First-principles data

amorphous Ge–S (35 at.% Ge and 65 at.% S) / r2SCAN+rVV10 (remark: a learned potential made the glass) / vibrational entropy at 300 K: 3.69 k_B per atom / zero-point energy: 42.2 meV/atom
amorphous Ti38Zr30Nb19Si13 oxide / r2SCAN+rVV10 (remark: a learned potential made the glass) / vibrational entropy at 300 K: 2.10 k_B per atom / zero-point energy: 76.5 meV/atom
amorphous Zn-In-O (cation ratio Zn:In = 74:26) / r2SCAN+rVV10 (remark: a learned potential made the glass) / vibrational entropy at 300 K: 2.85 k_B per atom / zero-point energy: 57.4 meV/atom
amorphous lanthanum zirconium germanium oxide (Zr/(La+Zr+Ge) = 0.42, Ge/(La+Zr+Ge) = 0.07) / r2SCAN+rVV10 (remark: a learned potential made the glass) / vibrational entropy at 300 K: 2.73 k_B per atom / zero-point energy: 59.3 meV/atom